{"compound": "C2 Hf1 V2", "space_group": "Immm, No. 71", "method": "r2SCAN", "unit-cell volume [Å³]": 120.2, "number of atoms in the cell": 10, "volume per atom [Å³]": 12.02}
{"compound": "Cs1 S2 Sc1", "space_group": "R-3m, No. 166", "method": "r2SCAN", "unit-cell volume (hexagonal axes) [Å³]": 312.4, "number of atoms in the cell": 12}
{"compound": "Mg3 Se2 Te1", "space_group": "Immm, No. 71", "method": "PET-OMat-S (machine-learned potential)", "unit-cell volume (12 atoms) [Å³]": 274.1}
{"compound": "Fe2 Pd1 Pt5", "space_group": "I4/mmm, No. 139", "method": "LDA", "remark": "not the ground state", "unit-cell volume [Å³]": 222.9, "number of atoms in the cell": 16}
{"compound": "At1 Se4 W1", "space_group": "P-1, No. 2", "method": "r2SCAN+rVV10", "unit-cell volume (Z = 2) [Å³]": 339.1, "volume per atom [Å³]": 28.26}
{"compound": "Co3 Mo1", "space_group": "I4/mmm, No. 139", "method": "r2SCAN", "unit-cell volume [Å³]": 91.86, "number of atoms in the cell": 8}
{"compound": "Hf2Ir5AlB2", "space_group": "P4/mbm", "method": "PBE", "unit-cell volume (Z = 2) [Å³]": 276.2, "volume per atom [Å³]": 13.81}
{"compound": "Mn3 Ru1 Ta2", "space_group": "P63/mmc, No. 194", "method": "r2SCAN", "unit-cell volume [Å³]": 171.6, "number of formula units Z": 2}
{"compound": "La2 O5 Sn1", "space_group": "Pnma, No. 62", "method": "r2SCAN", "unit-cell volume (Z = 4) [Å³]": 495.0}
{"compound": "Al4 Co2 Ir1 Ni1", "space_group": "Pmm2, No. 25", "method": "PBEsol", "unit-cell volume (8 atoms) [Å³]": 96.16}
{"compound": "Hf1 O8 Pb1 Zr2", "space_group": "I-42m, No. 121", "method": "PBEsol", "unit-cell volume [Å³]": 276.8, "number of atoms in the cell": 24}
{"compound": "Ba3SrO4", "space_group": "Pm-3m", "method": "HSE06", "unit-cell volume [Å³]": 162.0, "number of formula units Z": 1}
{"compound": "F5 Mo2 Na1 O1", "space_group": "C2, No. 5", "method": "r2SCAN", "unit-cell volume [Å³]": 253.4, "number of atoms in the cell": 18}
{"compound": "Fe1 Pd6 Ru1", "space_group": "P4/mmm, No. 123", "method": "MACE-MPA-0 (machine-learned potential)", "unit-cell volume (8 atoms) [Å³]": 119.0}
{"compound": "Al2 Ge1 O5", "space_group": "Cmcm, No. 63", "method": "HSE06", "unit-cell volume (32 atoms) [Å³]": 314.4, "volume per atom [Å³]": 9.826}
{"compound": "Si1 Ta1", "space_group": "Pnma, No. 62", "method": "MACE-MPA-0 (machine-learned potential)", "unit-cell volume [Å³]": 120.5, "number of formula units Z": 4}
{"compound": "Cl3 I1 K4 Na4 O2", "space_group": "Amm2, No. 38", "method": "PBEsol", "remark": "doubtful: it relaxed to a cell whose proportions differ from the given one's by over 8%", "unit-cell volume [Å³]": 760.4, "number of formula units Z": 2}
{"compound": "Ca1 Pt3 Sc2", "space_group": "P4/mmm, No. 123", "method": "PET-OMat-S (machine-learned potential)", "unit-cell volume [Å³]": 115.6, "number of atoms in the cell": 6}
{"compound": "ThCr2Si2-type BaPd2As2", "space_group": "I4/mmm, No. 139", "method": "B3LYP", "unit-cell volume [Å³]": 224.2, "number of atoms in the cell": 10}
{"compound": "Sm2O3", "space_group": "P-3m1", "method": "PBEsol", "unit-cell volume [Å³]": 70.11, "number of atoms in the cell": 5}
{"compound": "Fe2 Mn1 O6 Tc1", "space_group": "P-1, No. 2", "method": "r2SCAN+U", "unit-cell volume (Z = 2) [Å³]": 213.8}
{"compound": "Ca4 O5 Zn1", "space_group": "R-3m, No. 166", "method": "r2SCANh", "unit-cell volume (hexagonal axes) [Å³]": 383.4, "number of formula units Z": 3}
{"compound": "La1 Li1 Te2", "space_group": "R-3m, No. 166", "method": "optB88-vdW", "unit-cell volume (hexagonal axes) [Å³]": 378.9, "number of formula units Z": 3, "volume per atom [Å³]": 31.57}
{"compound": "Ba2 Hf1 O1 S3", "space_group": "Immm, No. 71", "method": "r2SCAN+D3(BJ)", "unit-cell volume (Z = 2) [Å³]": 335.1}